Cd2MnSe3 (space group Cc) | r2SCAN+rVV10 | volume of the conventional unit cell 650.2 Å³ | number of atoms in the cell 24
In7Y (space group Fm-3m) | r2SCAN meta-GGA | unit cell volume (Z = 4) 822.7 Å³